Within LDA, Sn3VSSe7 (P3m1) is found to have a conventional cell volume (12 atoms) of 272.3 Å³.

Within HSE06, Be2Si9S20 (P-42m) is found to have a unit cell volume (31 atoms) of 730.1 Å³ and a volume per atom of 23.55 Å³.

Cs2TaCl6 (Fm-3m) was studied in PBE, where its unit cell volume equals 1186 Å³, its number of atoms in the cell equals 36 and its volume per atom equals 32.94 Å³.

Within PET-OMat-S (machine-learned potential), Zn4BeMgSe6 (P3m1) is found to have a cell volume V of 277.5 Å³, a number of formula units Z of 1 and a volume per atom of 23.12 Å³.

ScMn2Se3 (C2/m) was studied in r2SCAN, where its cell volume V (Z = 4) equals 483.8 Å³ and its volume per atom equals 20.16 Å³.

ZnIn2S4 (P-3m1) was studied in r2SCAN+rVV10, where its unit cell volume (7 atoms) equals 161.5 Å³.

In2NiTe4 (R-3m) was studied in r2SCAN+rVV10, where its unit cell volume (hexagonal axes, Z = 3) equals 659.2 Å³ and its volume per atom equals 31.39 Å³.

Within PBEsol, Ga6AuLa (P4/mmm) is found to have a unit cell volume (Z = 1) of 156.1 Å³.